Calculated properties

| Formula | Space group | Functional | Remark | Result |
|---|---|---|---|---|
| FeMn3B2 | Fmm2 | DFT-PBEsol | - | cell volume 202.5 Å³; number of atoms in the cell 24 |
| Zr₃RuN₄ | P6̄m2 | DFT (r2SCAN) | - | conventional cell volume (8 atoms) 92.68 Å³ |
| Sr₂GdIrO₆ | C2/m | DFT (r2SCAN) | - | volume of the unit cell (20 atoms) 280.0 Å³; volume per atom 14.00 Å³ |
| Au2CSe | P1 | r2SCAN+rVV10 | - | volume of the conventional unit cell 1460 Å³; number of formula units Z 20 |
| IrGe | Pnma | TPSS | - | cell volume V (8 atoms) 125.3 Å³ |
| BaSrZn₂SiGa | P3m1 | DFT-PBEsol | - | cell volume V 151.7 Å³; number of formula units Z 1 |
| black As | - | r2SCAN+rVV10 | - | unit cell volume 188.3 Å³; number of atoms in the cell 8 |
| NaAlZrO₄ | I4̄ | HSEsol | - | volume of the unit cell 225.2 Å³; number of atoms in the cell 14 |
| Ba₂ZnWO₆ | Fm3̄m | hybrid DFT (HSE06) | - | unit cell volume 536.0 Å³; number of atoms in the cell 40 |
| ZrNb₃Os | R3m | DFT (r2SCAN) | - | unit cell volume (hexagonal axes, 15 atoms) 263.9 Å³ |
| Zr4Si2CN | P-3m1 | DFT (r2SCAN) | - | conventional cell volume (Z = 1) 126.7 Å³ |
| TeS | C2 | DFT (LDA) | doubtful: it relaxed to a cell whose proportions differ from the given one's by over 8% | volume of the unit cell 307.0 Å³; number of atoms in the cell 12 |
| LiOsB | P4/nmm | r2SCAN+rVV10 | - | cell volume V 77.76 Å³; number of atoms in the cell 6; volume per atom 12.96 Å³ |
| Ba₂SrAg₃P₃ | P3m1 | HSEsol | - | unit cell volume (Z = 1) 219.0 Å³ |
| CdClI | P3m1 | DFT (LDA) | - | unit cell volume (Z = 1) 80.75 Å³ |
| rutile IrO₂ | - | PET-OMat-S (machine-learned potential) | - | unit cell volume 65.80 Å³; number of formula units Z 2 |
| Ag₃SO₄F | P4̄3m | optB86b-vdW | - | unit cell volume (9 atoms) 124.7 Å³ |
| InGa₄AlAs₆ | P3m1 | DFT-PBEsol | - | cell volume 283.5 Å³; number of atoms in the cell 12 |
| ZrTi₂Nb₄In | P4/mmm | DFT (r2SCAN) | - | unit cell volume (8 atoms) 150.1 Å³ |
| RbNb₄O₅F | P4/mmm | SevenNet-l3i5 (machine-learned potential) | - | unit cell volume (Z = 1) 153.1 Å³ |
| KCa₃(CO₃)₂F₃ | P321 | DFT (r2SCAN) | - | cell volume 199.9 Å³; number of formula units Z 1; volume per atom 13.33 Å³ |
| yttrium gallium garnet (Y₃Ga₅O₁₂) | - | optB86b-vdW | - | unit-cell volume 1877 Å³; number of formula units Z 8 |
| RbYS₂ | R3̄m | PET-OMAD-S (machine-learned potential) | - | cell volume V (hexagonal axes) 316.6 Å³; number of atoms in the cell 12 |
| MnCo₈Pt₂Pd | Amm2 | MACE-MPA-0 (machine-learned potential) | - | cell volume (Z = 2) 299.7 Å³ |